According to r²SCAN+rVV10, MnCu₂K₂Te₄ [No. 12] has a ΔH_f of -0.61 eV per atom.